DFT results

At the r2SCAN + spin-orbit coupling level, n-type conduction in A-type Pm<sub>2</sub>O<sub>3</sub> shows a max. power factor/τ (Seebeck magnitude ≥ 100 μV/K, T = 600 K) of 21 ×10¹⁰ W/(m K² s).

According to HSE06 + spin-orbit coupling, positive charge carriers (holes) in alpha-NbO<sub>2</sub> (No. 88) (remark: The holes are so heavy that they may hop rather than move in bands, which the calculation assumes) has a maximum power factor divided by relaxation time at 300 K of 8.6 ×10¹⁰ W/(m K² s), a maximum power factor divided by relaxation time at 600 K of 17 ×10¹⁰ W/(m K² s) and a maximum power factor divided by relaxation time at 900 K of 19 ×10¹⁰ W/(m K² s).

At the HSE06 + spin-orbit coupling level, electrons in ZrS3 (Cmcm) shows a maximum power factor divided by relaxation time at 300 K of 6.3 ×10¹⁰ W/(m K² s), a maximum power factor divided by relaxation time at 600 K of 14 ×10¹⁰ W/(m K² s) and a maximum power factor divided by relaxation time at 900 K of 23 ×10¹⁰ W/(m K² s).

At the HSE06 + spin-orbit coupling level, positive charge carriers (holes) in Y<sub>2</sub>ScAlO<sub>6</sub> (No. 14) shows a max. power factor/τ (Seebeck magnitude ≥ 100 μV/K, T = 300 K) of 9.3 ×10¹⁰ W/(m K² s).

According to HSE06 + spin-orbit coupling, positive charge carriers (holes) in anti-Ruddlesden-Popper Ca<sub>4</sub>Sb<sub>2</sub>O has a maximum power factor divided by relaxation time at 300 K of 4.8 ×10¹⁰ W/(m K² s), a maximum power factor divided by relaxation time at 600 K of 13 ×10¹⁰ W/(m K² s) and a maximum power factor divided by relaxation time at 900 K of 22 ×10¹⁰ W/(m K² s).

According to r2SCAN + spin-orbit coupling, holes in Ba5Bi2OTe (P4/mmm) (remark: The undoped crystal's own electrons and holes change the coefficient by 10 μV/K or more up to 10¹⁸ per cm³ at 600 K and up to 10¹⁹ at 900 K, and the second set's often at heavier doping and lower temperature too. Those values hang on the gap, and on giving electrons and holes the same relaxation time. r2SCAN usually makes a gap too narrow) has a maximum power factor divided by relaxation time at 300 K of 3.4 ×10¹⁰ W/(m K² s), a maximum power factor divided by relaxation time at 600 K of 6.4 ×10¹⁰ W/(m K² s) and a maximum power factor divided by relaxation time at 900 K of 8.8 ×10¹⁰ W/(m K² s).

According to HSE06 + spin-orbit coupling, holes in ZnGe(PO4)2 (C2/m) has a maximum power factor divided by relaxation time at 300 K of 5.8 ×10¹⁰ W/(m K² s), a maximum power factor divided by relaxation time at 600 K of 15 ×10¹⁰ W/(m K² s) and a maximum power factor divided by relaxation time at 900 K of 22 ×10¹⁰ W/(m K² s).

According to HSE06 + spin-orbit coupling, positive charge carriers (holes) in AgCu<sub>2</sub>PSe<sub>4</sub> (No. 121) has a maximum power factor divided by relaxation time at 300 K of 21 ×10¹⁰ W/(m K² s), a maximum power factor divided by relaxation time at 600 K of 54 ×10¹⁰ W/(m K² s) and a maximum power factor divided by relaxation time at 900 K of 75 ×10¹⁰ W/(m K² s).

According to HSE06 + spin-orbit coupling, n-type conduction in CaCO<sub>3</sub> (No. 150) has a max. power factor/τ (Seebeck magnitude ≥ 100 μV/K, T = 300 K) of 5.6 ×10¹⁰ W/(m K² s).

According to r2SCAN + spin-orbit coupling, n-type conduction in chalcopyrite BeSiAs<sub>2</sub> has a maximum power factor divided by relaxation time at 300 K of 12 ×10¹⁰ W/(m K² s), a maximum power factor divided by relaxation time at 600 K of 36 ×10¹⁰ W/(m K² s) and a maximum power factor divided by relaxation time at 900 K of 69 ×10¹⁰ W/(m K² s).

According to r2SCAN + spin-orbit coupling, n-type conduction in Cu<sub>2</sub>InGaTe<sub>4</sub> (No. 121) (remark: The undoped crystal's own electrons and holes change the coefficient by 10 μV/K or more up to 10¹⁸ per cm³ at 300 K, up to 10¹⁹ at 600 K and up to 10¹⁹ at 900 K, and the second set's often at heavier doping and lower temperature too. Those values hang on the gap, and on giving electrons and holes the same relaxation time. r2SCAN usually makes a gap too narrow. HSE06 gives these bands a gap of 0.62 eV) has a maximum power factor divided by relaxation time at 300 K of 3.9 ×10¹⁰ W/(m K² s), a maximum power factor divided by relaxation time at 600 K of 11 ×10¹⁰ W/(m K² s) and a maximum power factor divided by relaxation time at 900 K of 23 ×10¹⁰ W/(m K² s).

According to r2SCAN + spin-orbit coupling, positive charge carriers (holes) in CdC<sub>5</sub>ONH<sub>5</sub>Cl<sub>2</sub> (No. 15) has a maximum power factor divided by relaxation time at 300 K of 9.4 ×10¹⁰ W/(m K² s), a maximum power factor divided by relaxation time at 600 K of 12 ×10¹⁰ W/(m K² s) and a maximum power factor divided by relaxation time at 900 K of 11 ×10¹⁰ W/(m K² s).